We ran DFT-r2SCAN on Hg2SrO2Cl2 in P21/c, no. 14 and found that its cell volume (Z = 4) is 577.6 Å³.

When Al2Ni6C in Fm-3m, no. 225 is calculated with DFT-r2SCAN, the cell volume (Z = 4) is 379.4 Å³.

We ran PBE+D3(BJ) on TiGeS3Se in P3m1, no. 156 and found that its cell volume is 117.5 Å³ and its number of formula units Z is 1.

We ran DFT (LDA) on SnPtCuAg in F-43m, no. 216 and found that its cell volume is 251.6 Å³ and its number of atoms in the cell is 16.

When In2CuNi3 in P-6m2, no. 187 is calculated with DFT-PBEsol, the cell volume (6 atoms) is 92.61 Å³ and the volume per atom is 15.43 Å³.

We ran PET-OMat-S (machine-learned potential) on AuInTe4 in C2/m and found that its cell volume is 370.9 Å³ and its number of formula units Z is 2.

We ran PBE+D3(BJ) on CdSn5O6 in Pmm2, no. 25 and found that its cell volume is 205.4 Å³, its number of formula units Z is 1 and its volume per atom is 17.11 Å³.

We ran LAK on Zn2EuP2 in P-3m1, no. 164 and found that its cell volume (Z = 1) is 102.6 Å³.

We ran DFT-r2SCAN on Mn3Sc5Ca in P2/m, no. 10 and found that its cell volume (18 atoms) is 414.2 Å³.

When SnLiS in C2/m, no. 12 is calculated with DFT-r2SCAN, the cell volume is 613.9 Å³ and the number of atoms in the cell is 24.

When SnSi3 in P-4m2, no. 115 is calculated with DFT-PBE, the cell volume is 95.57 Å³, the number of formula units Z is 1 and the volume per atom is 23.89 Å³.

When PdV2 in Cmcm, no. 63 is calculated with DFT-PBEsol, the cell volume is 161.0 Å³ and the number of formula units Z is 4.